* V5W2Cr (I4/mmm): r2SCAN meta-GGA DOS(E_F) (with SOC) 1.02 per eV per atom, cohesive energy with SOC 5.23 eV per atom
* hexagonal Ba₂SrCl₆ (P6̄2m), +4.5% shear deformation between [11̄00] and [0001]: r2SCAN+D3(BJ)-ATM wavenumber of the lowest-lying optical phonon at the Brillouin zone centre (negative if imaginary) 56.68 cm⁻¹, ε_∞ (isotropic average) 3.125, mean long-wavelength refractive index 1.768
* rhombohedral Ca₂Ir₃O₈ (R3̄m), (011̄2) surface plane, outermost layer a half-occupied layer of Ir, subsurface O: r2SCAN meta-GGA vacuum work function 4.72 eV
* monoclinic TaTeS (P2₁/m): r2SCAN+rVV10 principal EFG component V_zz at the Ta site -6.57 ×10²¹ V/m², electric field gradient asymmetry η at the tantalum nucleus 0.27, size of the Ta NMR quadrupolar coupling C_Q 503 MHz, highest ν_NQR(Ta) 107 MHz, principal EFG component V_zz at the Te site 28.7 ×10²¹ V/m², electric field gradient asymmetry η at the tellurium nucleus 0.44